DFT results

Li2CaGe2 (R-3m)
functional: r2SCAN+rVV10
magnetic moment per formula unit: 0.00 μB